Simulation summary

trigonal InGeSbTe₃ (space group P3m1)
functional: r2SCAN
volume of the conventional unit cell: 182.8 Å³
number of formula units Z: 1

rhombohedral CoB₂PbO₆ (space group R-3)
functional: PET-OMat-S (machine-learned potential)
unit cell volume (hexagonal axes): 318.3 Å³
number of formula units Z: 3

tetragonal FeTa₂Si₂ (space group P4/mbm)
functional: TM
unit cell volume: 139.9 Å³
number of formula units Z: 2

cubic In₄Sb₃P (space group P-43m)
functional: HSE06
volume of the conventional unit cell: 260.2 Å³
number of formula units Z: 1
volume per atom: 32.53 Å³

MgCd5S5Se (space group P3m1)
functional: SevenNet-l3i5 (machine-learned potential)
unit cell volume (Z = 1): 315.2 Å³
volume per atom: 26.26 Å³

monoclinic ZrPbBaO₄ (space group Cm)
functional: HSE06
conventional cell volume (14 atoms): 229.5 Å³

monoclinic CuCaO₂ (space group C2/m)
functional: r2SCAN+U
unit cell volume: 97.12 Å³
number of formula units Z: 2

Ba3SrTa2O9 (space group P63/m)
functional: SevenNet-l3i5 (machine-learned potential)
unit-cell volume: 512.7 Å³
number of atoms in the cell: 30